Computed values

At the r2SCAN level, Ba<sub>2</sub>PtTiO<sub>6</sub> (Fm-3m) (300 K) shows a wavenumber below which vibrational modes carry 50% of the heat current of 74 1/cm and a wavenumber below which vibrational modes carry 90% of the heat current of 226 1/cm.
At the LDA level, V<sub>2</sub>In(110) surface (I4/mmm) (6.7 Å thick film) shows a workfunction of 4.66 eV.
According to r2SCAN, CaIrAuGa<sub>2</sub> (P4/nmm) has a lightness in the CIE L*a*b* color space of 83, an a* (CIELAB colour) of 1, a colour coordinate b* of 0.00 and a CIELAB chroma of 1.
At the HSE06+SOC level, n-type conduction in K<sub>2</sub>La<sub>2</sub>Ti<sub>3</sub>O<sub>10</sub> (I4/mmm) shows a maximum power factor per unit relaxation time (PF/τ) at 300 K of 3.9 ×10¹⁰ W/(m K² s), a maximum power factor per unit relaxation time (PF/τ) at 600 K of 7.5 ×10¹⁰ W/(m K² s) and a maximum power factor per unit relaxation time (PF/τ) at 900 K of 11 ×10¹⁰ W/(m K² s).
At the HSE06 level, FrTi<sub>2</sub>Cl<sub>7</sub> (P2<sub>1</sub>/m) shows a theoretical band gap of 2.82 eV.
According to r²SCAN+rVV10, Na2BaSnS4 (I-42m) has a modulus of the sulfur nuclear quadrupole coupling e²Qq/h of 22.3 MHz and a highest S NQR frequency of 11.2 MHz.
According to r2SCAN, KB<sub>21</sub>H<sub>18</sub> (C2) has an elastic tensor component C<sub>46</sub> of 1.5 GPa.
At the PBEsol level, V<sub>4</sub>NbGa<sub>3</sub> (I4/mmm) shows a ΔE<sub>f</sub> of -0.12 eV atom⁻¹.
At the r2SCAN level, Sc2TiO5 (Cmcm) shows a lattice vibrational free energy at 50 K of 71 meV atom⁻¹, a lattice vibrational free energy at 100 K of 70 meV atom⁻¹, a lattice vibrational free energy at 200 K of 64 meV atom⁻¹, a lattice vibrational free energy at 298 K of 50 meV atom⁻¹, a lattice vibrational free energy at 600 K of -26 meV atom⁻¹ and a lattice vibrational free energy at 1000 K of -183 meV atom⁻¹.
According to HSE06+SOC, holes in dicopper sulfate (Fddd) has a thermoelectric power at 900 K and a carrier density of 1e+18 cm⁻³ of 824 uV/K, a thermoelectric power at 900 K and a carrier density of 1e+19 cm⁻³ of 626 uV/K, a thermoelectric power at 900 K and a carrier density of 1e+20 cm⁻³ of 427 uV/K and a thermoelectric power at 900 K and a carrier density of 1e+21 cm⁻³ of 228 uV/K.
According to PBEsol, Sc<sub>2</sub>SeS (R3m) has an average DOS within approximately ±0.2 eV of the Fermi level of 0.490 states/eV per atom, an avg. Fermi velocity v<sub>F</sub> of 2.978 10⁵ m/s, a Hill shear modulus of 56.15 GPa, a Hill-averaged Young's modulus of 141.5 GPa, a single-crystal elastic constant C11 of 161.1 GPa and a single-crystal elastic constant C12 of 49.97 GPa.
According to r2SCAN, TaNb<sub>6</sub>Mo<sub>2</sub>(001) surface (C2/m) (9.2 Å thick film) has a mean distance to the closest neighbouring atom of 2.699 Å, an extent of the slab's atomic coordinates along the surface normal of 7.755 Å and a minimum atomic pair distance r<sub>min</sub> of 2.593 Å.